Simulation summary

According to HSE06 + spin-orbit coupling, conduction electrons in CaAg2F8 in I422, #97 has a Seebeck coefficient at 600 K and a carrier concentration of 1e+18 cm⁻³ of -789 μV/K, a Seebeck coefficient at 600 K and a carrier concentration of 1e+19 cm⁻³ of -591 μV/K, a Seebeck coefficient at 600 K and a carrier concentration of 1e+20 cm⁻³ of -393 μV/K and a Seebeck coefficient at 600 K and a carrier concentration of 1e+21 cm⁻³ of -200 μV/K.

According to r²SCAN+rVV10, GdInCl6 in C2 has an E_hull of 47 meV per atom, an atomisation energy per atom of 3.88 eV atom⁻¹ and a density of 3.55 g/cm^3.

At the r²SCAN+D3(BJ)-ATM level, a (100)-oriented Cd2Zn3Se5 surface in I-4m2, #119 (t_film = 8.2 Å) shows a theoretical minimum direct band gap of 1.964 eV.

At the TM level, SrCaPt2Ga in Imm2, #44 (-1% biaxial strain parallel to (010)) shows a DOS within ~0.2 eV of E_F of 0.401 states/eV per atom.